{"formula": "cubic Cd₃Pu", "sg": "Pm3̄m", "xc": "PBEsol+SOC", "remark": "not the ground state", "M_tot [μB per formula unit]": 0.00}
{"formula": "tetragonal ReFeO₅", "sg": "P4/n", "xc": "r²SCAN", "M_tot [μB per formula unit]": 0.00}
{"formula": "Sc2MgO", "sg": "R-3m", "xc": "GGA-PBEsol", "M_tot [μB per formula unit]": 0.00}
{"formula": "orthorhombic Ni₃CoCr₄V₈", "sg": "Cmmm", "xc": "r²SCAN", "M_tot [μB per formula unit]": 0.00}